Computed values

* HgCd2Te2Se (space group Cmc21): r²SCAN+rVV10 Eb (hydrogenic donor) 4.5 meV, donor Bohr radius 120.5 angstrom, static relative permittivity εr screening a point charge 13.2
* tetragonal ordered AlSb0.5As0.5 (space group P-4m2, no. 115): r²SCAN+rVV10 Eb (hydrogenic donor) 44.7 meV, donor Bohr radius 14.2 angstrom, static relative permittivity εr screening a point charge 11.0
* orthorhombic Mg8Se2S5Cl2 (space group Immm, no. 71): r²SCAN+rVV10 Eb (hydrogenic donor) 48.9 meV, donor Bohr radius 11.6 angstrom, static relative permittivity εr screening a point charge 12.6
* rhombohedral BeZn3S4 (space group R3m, no. 160): r²SCAN+rVV10 Eb (hydrogenic donor) 50.2 meV, donor Bohr radius 17.4 angstrom, static relative permittivity εr screening a point charge 8.2